DFT results

r2SCAN predicts that monoclinic Zn2GeF8 (C2/m, monoclinic) has a F_vib(50 K) of 55 meV per atom, a F_vib(100 K) of 53 meV per atom, a F_vib(200 K) of 42 meV per atom, a F_vib(298 K) of 23 meV per atom, a F_vib(600 K) of -76 meV per atom and a F_vib(1000 K) of -263 meV per atom. r²SCAN+rVV10 gives rhombohedral DyTlSe2 (R-3m, rhombohedral) a F_vib(50 K) of 17 meV per atom, a F_vib(100 K) of 9 meV per atom, a F_vib(200 K) of -22 meV per atom, a F_vib(298 K) of -65 meV per atom, a F_vib(600 K) of -240 meV per atom and a F_vib(1000 K) of -533 meV per atom. r2SCAN predicts that orthorhombic GaBiO3 (Pmc21, orthorhombic) has a F_vib(50 K) of 59 meV per atom, a F_vib(100 K) of 56 meV per atom, a F_vib(200 K) of 45 meV per atom, a F_vib(298 K) of 25 meV per atom, a F_vib(600 K) of -73 meV per atom and a F_vib(1000 K) of -259 meV per atom. r²SCAN+U gives YBi2FeO6 (R3) a F_vib(50 K) of 52 meV per atom, a F_vib(100 K) of 49 meV per atom, a F_vib(200 K) of 36 meV per atom, a F_vib(298 K) of 14 meV per atom, a F_vib(600 K) of -92 meV per atom and a F_vib(1000 K) of -290 meV per atom. r²SCAN+U gives monoclinic NiNa2F5 (C2/c, monoclinic) a F_vib(50 K) of 51 meV per atom, a F_vib(100 K) of 49 meV per atom, a F_vib(200 K) of 37 meV per atom, a F_vib(298 K) of 16 meV per atom, a F_vib(600 K) of -87 meV per atom and a F_vib(1000 K) of -281 meV per atom. r²SCAN+rVV10 gives triclinic AlGaMgTeSe3 (P1, triclinic) a F_vib(50 K) of 33 meV per atom, a F_vib(100 K) of 28 meV per atom, a F_vib(200 K) of 8 meV per atom, a F_vib(298 K) of -23 meV per atom, a F_vib(600 K) of -160 meV per atom and a F_vib(1000 K) of -401 meV per atom. r2SCAN gives sternbergite (AgFe2S3) (Cmce) a F_vib(50 K) of 37 meV per atom, a F_vib(100 K) of 33 meV per atom, a F_vib(200 K) of 14 meV per atom, a F_vib(298 K) of -15 meV per atom, a F_vib(600 K) of -144 meV per atom and a F_vib(1000 K) of -375 meV per atom. r2SCAN predicts that Zr2O(PO4)2 (Cmce) has a F_vib(50 K) of 90 meV per atom, a F_vib(100 K) of 88 meV per atom, a F_vib(200 K) of 81 meV per atom, a F_vib(298 K) of 67 meV per atom, a F_vib(600 K) of -6 meV per atom and a F_vib(1000 K) of -155 meV per atom. r2SCAN gives tetragonal ScTbGe (I4/mmm, tetragonal) a F_vib(50 K) of 25 meV per atom, a F_vib(100 K) of 21 meV per atom, a F_vib(200 K) of -2 meV per atom, a F_vib(298 K) of -35 meV per atom, a F_vib(600 K) of -181 meV per atom and a F_vib(1000 K) of -435 meV per atom. r2SCAN predicts that triclinic CuLu3O6 (P-1, triclinic) has a F_vib(50 K) of 61 meV per atom, a F_vib(100 K) of 59 meV per atom, a F_vib(200 K) of 49 meV per atom, a F_vib(298 K) of 30 meV per atom, a F_vib(600 K) of -63 meV per atom and a F_vib(1000 K) of -242 meV per atom. r2SCAN predicts that orthorhombic PdMg2O4 (Cmmm, orthorhombic) has a F_vib(50 K) of 74 meV per atom, a F_vib(100 K) of 74 meV per atom, a F_vib(200 K) of 68 meV per atom, a F_vib(298 K) of 56 meV per atom, a F_vib(600 K) of -15 meV per atom and a F_vib(1000 K) of -164 meV per atom. r2SCAN gives BaPdRhO6 (P312) a F_vib(50 K) of 65 meV per atom, a F_vib(100 K) of 62 meV per atom, a F_vib(200 K) of 52 meV per atom, a F_vib(298 K) of 33 meV per atom, a F_vib(600 K) of -58 meV per atom and a F_vib(1000 K) of -235 meV per atom.